Calculations on Ta3MnB3 [Cmcm] with r²SCAN+DMFT at 600 K with a fixed double counting yield a magnetic-ion PDOS normalized to the total DOS at the poorer DMFT gap edge (0 when the gap is absent or determined by a wide band) of 0.00 % and an electronic heat capacity coefficient by DMFT of 16.24 mJ/(mol K²).